{"formula": "Bi2NiO4", "sg": "P4/ncc", "case": "temperature: 600, bands: hse06, carriers: holes, doping: 19", "xc": "AMSET without the carriers' screening of phonons (r2SCAN's bands fitted to HSE06's, with spin-orbit coupling)", "mobility of holes at 600 K by AMSET [cm²/(V s)]": 2, "mobility of holes at 600 K by AMSET along the second-best axis [cm²/(V s)]": 0.0, "share of polar phonons in the pure crystal's scattering of holes at 600 K [%]": 88, "rate at which polar phonons scatter holes in the pure crystal at 600 K [per ps]": 463.0, "mobility with 10¹⁹ holes per cm³ at 600 K by AMSET [cm²/(V s)]": 1, "conductivity with 10¹⁹ holes per cm³ at 600 K by AMSET [S/cm]": 2}
{"formula": "AgIn5Te8", "sg": "P-42m", "xc": "AMSET without the carriers' screening of phonons (r2SCAN's bands fitted to HSE06's, with spin-orbit coupling)", "mobility of holes at 600 K by AMSET [cm²/(V s)]": 18, "peak power factor with holes at 600 K by AMSET [μW/(cm K²)]": 12.3, "Seebeck coefficient with 10¹⁹ holes per cm³ at 600 K by AMSET [μV/K]": 353, "peak figure of merit with holes at 600 K for an assumed lattice": 0.37, "mobility of holes at 600 K by AMSET along the second-best axis [cm²/(V s)]": 21, "rate at which polar phonons scatter holes in the pure crystal at 600 K [per ps]": 122.3}
{"formula": "berndtite (tin(IV) sulfide)", "sg": "P-3m1", "case": "temperature: 600, bands: hse06, carriers: holes, doping: 19", "xc": "AMSET without the carriers' screening of phonons (r2SCAN's bands fitted to HSE06's, with spin-orbit coupling)", "mobility of holes at 600 K by AMSET [cm²/(V s)]": 3, "mobility of holes at 600 K by AMSET along the second-best axis [cm²/(V s)]": 3, "share of polar phonons in the pure crystal's scattering of holes at 600 K [%]": 85, "rate at which polar phonons scatter holes in the pure crystal at 600 K [per ps]": 293.8, "mobility with 10¹⁹ holes per cm³ at 600 K by AMSET [cm²/(V s)]": 3, "conductivity with 10¹⁹ holes per cm³ at 600 K by AMSET [S/cm]": 5}